{"compound": "1T-MnSe2", "method": "optB86b-vdW", "net moment [μB/formula unit]": 2.71}
{"compound": "Zn4W2Ti3Sc3", "space_group": "I4/mmm", "method": "PBEsol", "remark": "another spin order may be lower", "net moment [μB/formula unit]": 0.77}
{"compound": "chalcopyrite CuBSe2", "method": "r2SCAN", "net moment [μB/formula unit]": 0.00}
{"compound": "Al2CoLi", "space_group": "Fm-3m", "method": "r2SCAN", "net moment [μB/formula unit]": 0.00}
{"compound": "Ti3W4C7", "space_group": "R-3m", "method": "r2SCAN", "net moment [μB/formula unit]": 0.00}
{"compound": "Ag2V3TiZr6", "space_group": "Cmcm", "method": "r2SCAN", "remark": "not the ground state; doubtful", "net moment [μB/formula unit]": 3.79}
{"compound": "MnPSe3", "space_group": "R-3", "method": "BEEF-vdW", "remark": "in its own antiferromagnetic order", "net moment [μB/formula unit]": 0.00}
{"compound": "Mn3Hg3Se4Te2", "space_group": "P3m1", "method": "HISS", "remark": "not the ground state", "net moment [μB/formula unit]": 15.0}
{"compound": "Mn2La2Sr3O9", "space_group": "I4mm", "method": "r2SCAN", "remark": "the magnetic order is undecided", "net moment [μB/formula unit]": 8.0}
{"compound": "W3B4", "space_group": "Cmmm", "method": "PBEsol", "net moment [μB/formula unit]": 0.00}
{"compound": "V2ZnCuO6", "space_group": "Cc", "method": "r²SCAN+U", "remark": "the magnetic order is undecided", "net moment [μB/formula unit]": 1.0}
{"compound": "AuNi2", "space_group": "I4/mmm", "method": "AM05", "remark": "another spin order may be lower", "net moment [μB/formula unit]": 1.05}
{"compound": "SnGaPd4Ba2", "space_group": "Pmm2", "method": "r²SCAN+rVV10", "net moment [μB/formula unit]": 0.00}
{"compound": "LiFeTiO4", "space_group": "P4122", "method": "r²SCAN+U", "net moment [μB/formula unit]": 0.00}
{"compound": "TiCu2Cl6", "space_group": "P-1", "method": "r²SCAN+rVV10", "net moment [μB/formula unit]": 0.00}
{"compound": "V3C2", "space_group": "Cmcm", "method": "r2SCAN", "net moment [μB/formula unit]": 0.00}
{"compound": "NiMg2NaH5", "space_group": "I4/mcm", "method": "r2SCAN", "net moment [μB/formula unit]": 0.00}
{"compound": "NbHf4C4N", "space_group": "Imm2", "method": "r2SCAN", "net moment [μB/formula unit]": 0.00}
{"compound": "MoCr2MnO8", "space_group": "Cmmm", "method": "r²SCAN+U", "net moment [μB/formula unit]": 9.0}
{"compound": "TlSe-type InTe", "method": "r²SCAN+rVV10", "net moment [μB/formula unit]": 0.00}
{"compound": "BeCsP", "space_group": "Cmcm", "method": "r2SCAN", "net moment [μB/formula unit]": 0.00}
{"compound": "La2Ni17", "space_group": "P6/mmm", "method": "r2SCAN", "net moment [μB/formula unit]": 8.31}
{"compound": "Os2PbSnBa2O12", "space_group": "C2", "method": "PBEsol", "remark": "another spin order may be lower", "net moment [μB/formula unit]": 1.84}
{"compound": "ZnTl2F4", "space_group": "I4/mmm", "method": "HSE06", "net moment [μB/formula unit]": 0.00}